Calculated properties

1. Cs2CuPuBr6 [C2/m]: r2SCAN+rVV10 conduction-band effective mass 13.00 m_0
2. Al₂ZnSnN₄ [Pm, monoclinic], lattice parameters set to Sc₂ZnSnN₄ values: HSE06 hybrid DFT conduction-band effective mass 0.17 m_0
3. KTl₃Br₄ [Cmmm, orthorhombic]: r2SCAN+rVV10 conduction-band effective mass 0.37 m_0
4. KNa2LiBr4 [Cmcm]: r2SCAN+rVV10 conduction-band effective mass 0.36 m_0
5. BiTe2 [C2/m]: r2SCAN+rVV10 conduction-band effective mass 0.17 m_0
6. Li₂PbUCl₈ [P1̄, triclinic]: r2SCAN+U conduction-band effective mass 46.00 m_0
7. TlCu₂AsCl₆ [R3̄, rhombohedral]: r2SCAN+rVV10 conduction-band effective mass 0.67 m_0
8. Mg5ZnS2Se2Te2 [P1]: rMS-RPBEl conduction-band effective mass 0.23 m_0
9. CsLaCdSe₃ [Cmcm, orthorhombic]: r2SCAN+rVV10 conduction-band effective mass 0.31 m_0
10. In2O3 [C2/m], at 5 GPa: SCAN+rVV10 conduction-band effective mass 0.16 m_0; vs experiment: In2O3 (cubic, Ia-3) at ambient pressure: electron mass = 0.3 m_e
11. Ba₂SrSb₂ [P3̄m1, trigonal]: r2SCAN+rVV10 conduction-band effective mass 0.41 m_0
12. C₄H₈ClCuOS [P2₁/c, monoclinic]: r2SCAN+rVV10 conduction-band effective mass 2.80 m_0
13. CdHg2Zn2S5 [Imm2]: DFT (PBEsol) conduction-band effective mass 0.07 m_0
14. Ga₅P₄As [Imm2, orthorhombic]: r2SCAN+D3(BJ) (remark: doubtful) conduction-band effective mass 0.34 m_0
15. Li4MnVW2O12 [P1]: r2SCAN+U conduction-band effective mass 0.89 m_0
16. KCrSnS₄ [Pm, monoclinic]: r2SCAN meta-GGA conduction-band effective mass 0.70 m_0